compound, symmetry, case, theory, frequency of the lowest Γ-point optical mode (negative values denote imaginary frequencies) [1/cm]
WMo2Pt, P4/mmm, -, EAM (force field), 81.39
palladium selenide Pd4Se, "P-421c, tetragonal", "+3.6% uniaxial strain along [001], other dimensions held", PET-OMAD-S (machine-learned potential), 61.30